DFT results

r2SCAN+U gives schafarzikite-type NiSb$_{2}$O$_{4}$ a Λ$_{50}$ (r2SCAN+U phonon BTE, 300 K) of 21.8 nm, a four-phonon scattering fraction for heat-carrying modes at 300 K from the Boltzmann transport equation with r2SCAN+U of 21.1 % and a gain in phonon thermal conductivity at 300 K with a single isotope per element (r2SCAN with a Hubbard U) of 1.11 %.